Simulation summary

Calculations on TiFeLaCaO6 (Pc, No. 7) with r2SCAN+U yield a splitting between the top valence band and the next same-spin band of 0.00 eV.

Calculations on AuScGe (F-43m, No. 216) with r²SCAN yield a maximum longitudinal piezoelectric stress coefficient of 0.60 C/m², a largest longitudinal piezoelectric charge coefficient of 4.8 pC/N, a largest shear component of the piezoelectric strain tensor of 8.4 pC/N, an absolute value of the hydrostatic piezoelectric charge coefficient of 0.0 pC/N, a piezoelectric voltage constant g33 maximized over crystal orientation of 25.9 mV m/N and a maximum piezoelectric coupling k² for the thickness mode of 1.0 %.

With r²SCAN, we obtain for Ba3Mg2Zn4 (C2/m) a V/N of 31 A^3/atom.

With r2SCAN+rVV10 with HSE06 band edges, we obtain for hexagonal TaSi2(10-10) on an orthorhombic BaMgF4(010) substrate (remark: this method failed a lab check: a barrier's change between two metals on one substrate) an n-type SBH of 2.26 eV and a p-type SBH of 7.21 eV.

With r2SCAN+rVV10, we obtain for TlSrCl3 (Cmcm) an E_hull of 44 meV/atom, an energy of cohesion of 3.86 eV atom⁻¹, a density of 4.38 g cm⁻³ and a formation energy with SOC of -2.171 eV atom⁻¹.

Calculations on RbIn(SO4)2 (C2/m) with r²SCAN yield an E_hull of 0.0 meV/atom, an energy of cohesion of 4.41 eV atom⁻¹ and a density of 3.53 g cm⁻³.

Calculations on Pt2CaSr7O12(10-11) (R32, No. 155) (top layer Sr, then O, from the bulk band edges) with r²SCAN yield an E_vac − E_CBM of 1.2 eV.

With r2SCAN+U, we obtain for Ti7MnSr7BaO24 (R3m, No. 160) a V/N of 12 A^3/atom.

With r²SCAN, we obtain for SrTiB2O6 (R-3, No. 148) (600 K) a median group velocity of heat-carrying phonons along the direction of highest thermal conductivity of 2.6 km s⁻¹ and a τ_median of heat carriers along the axis of largest κ of 1.8 ps.

With Meep, on r2SCAN, we obtain for AgAsS (Pnma, No. 62) (gap: own, wavelength: 248, period: 100, width: 30, height: 150) an ER of the wire-grid polarizer (WGP) at 248 nm of 22.6 dB and a wire grid polarizer transmission (248 nm) of 44 %.

Calculations on Na2RbCsS2 (P4mm, No. 99) with GGA-PBEsol yield a wavenumber of the lowest-lying optical phonon at the Brillouin zone centre (negative if imaginary) of 58.55 cm⁻¹, an isotropic average of the lattice thermal conductivity tensor at 300 K of 1.125 W/mK, a lattice thermal conductivity perpendicular to the c axis at 300 K of 1.290 W/mK, a lattice thermal conductivity in the c direction at 300 K of 0.794 W/mK, a κl,avg (300 K, no isotope scattering) of 1.126 W/mK and an ε∞ (isotropic average) of 3.846.

Calculations on C18H34Ge4S2 (P-1) with r2SCAN + spin-orbit coupling yield an energy separation of the spin-split valence bands of 0.00 meV, a valence-band spin-splitting constant of 0.00 eV Å, a conduction band spin-splitting energy of 0.00 meV and a conduction-band spin-splitting coefficient α of 0.00 eV Å.

Calculations on P4/nmm ThOS(001) on Fd-3m Co3O4(100) with r2SCAN+rVV10 with HSE06 band edges yield a valence band offset Ev(ThOS) − Ev(Co3O4) of 0.41 eV and a conduction band offset Ec(ThOS) − Ec(Co3O4) of -0.95 eV.

With r²SCAN, we obtain for NbGaBa2O6 (Fm-3m, No. 225) (-3% isotropic strain within the (111) plane) a wavenumber of the lowest-lying optical phonon at the Brillouin zone centre (negative if imaginary) of 128.7 cm⁻¹, an ε∞ (isotropic average) of 4.710, a n∞ (orientational average) of 2.170 and a birefringence n∥ − n⊥ relative to the optic axis of 0.024.

With r²SCAN, we obtain for GaPt2Mg4Si (P-6m2, No. 187) an a of 4.313 angstrom and a unit cell dimension c of 8.575 angstrom.

With SCAN, we obtain for NbIr3 (P63/mmc) a formation energy per atom of -0.8 eV atom⁻¹.

With r²SCAN, we obtain for W4V2Nb3 (P-3m1, No. 164) an average Nb Bader charge of 0.49 e, an average V Bader charge of 0.75 e and an average W Bader charge of -0.74 e.

With r2SCAN+rVV10 with HSE06 band edges, we obtain for a C interstitial (C_i) in ZB InP (growth conditions most conducive to defect formation) an E_f(q = +4, EF = E_VBM) of 3.97 eV, an E_f(q = +3, EF = E_VBM) of 4.07 eV, an E_f(q = +2, EF = E_VBM) of 3.50 eV, an E_f(q = 0, EF = E_VBM) of 4.56 eV and an E_f(q = -1, EF = E_VBM) of 6.31 eV.

With r²SCAN, we obtain for TlRb2BO3 (P213, No. 198) a density of 5.10 g cm⁻³ and an energy of cohesion of 4.46 eV atom⁻¹.

Calculations on C7H6N4S (P-1, No. 2) with r2SCAN + spin-orbit coupling yield an energy separation of the spin-split valence bands of 0.00 meV, a valence-band spin-splitting constant of 0.00 eV Å, a conduction band spin-splitting energy of 0.00 meV and a conduction-band spin-splitting coefficient α of 0.00 eV Å.

With r²SCAN, we obtain for CaNa2P2O7 (P-1, No. 2) an electron mass 25° off the [110] direction of 0.55 m_0 and an electron mass transverse to that direction of 0.54 m_0.

Calculations on NbTaI6Br2 (C2, No. 5) with rVV10 (remark: doubtful: the gap is so narrow that the bands may be inverted) yield a me* of 1.20 m_0.

With GGA-PBEsol, we obtain for Pt8Fe (I4/mmm, No. 139) a V/N of 15 A^3/atom.

Calculations on NiBiSr2O6 (I4/m, No. 87) with r2SCAN+U yield an absolute local spin moment on Ni including SOC of 1.07 μ_B and a total spin magnetic moment with spin-orbit coupling of 1.00 μB per formula unit.

With r²SCAN, we obtain for crystalline Nb3TiN4 on amorphous HfO2 with 4.5 O/nm² between them (remark: a learned potential made the glass; this method failed its lab check) an effective work function (EWF) of 4.875 eV.

With r²SCAN, we obtain for V6CoRh5 (Immm) an electronic density of states at the Fermi level N(EF) of 0.94 per eV per atom.

Calculations on PbS2 (I4/mcm, No. 140) with r²SCAN yield a root-mean-square displacement of Pb along one axis at 298 K of 0.155 angstrom and a root-mean-square displacement of S along one axis at 298 K of 0.118 angstrom.

With r2SCAN+rVV10, we obtain for Y6Sb5Se (C2/m) a reflectivity for light of wavelength 450 nm of 37 %, a reflectivity for light of wavelength 550 nm of 38 %, a reflectivity for light of wavelength 633 nm of 38 % and a reflectivity for light of wavelength 650 nm of 38 %.

Calculations on the interface between Cu(111) and HfO2(110) (polar orthorhombic hafnia type) with r2SCAN+rVV10 with HSE06 band edges yield an n-type SBH of 2.81 eV.

Calculations on a vacant In site (Va_In) in wurtzite InSb (P63mc, No. 186) with r2SCAN+rVV10 with HSE06 band edges (remark: further charges may be stable) yield an E(2-/1+) - E_VBM of 0.18 eV and an E_CBM - E(2-/1+) of 0.19 eV.

With r²SCAN, we obtain for Al2Fe3Si4 (Cmcm, No. 63) a Si rms displacement from equilibrium along a, ⟨u_a²⟩^(1/2), at 298 K of 0.060 angstrom, an rms vibrational amplitude of Si in the b direction at 298 K of 0.063 angstrom and an rms thermal displacement of Si atoms parallel to c at 298 K of 0.077 angstrom.

With r²SCAN, we obtain for CuKO2 (Pmmm, No. 47) (temperature: 300) a κL,c(300 K) from DFT (r2SCAN) + phonon BTE of 31.94 W/mK.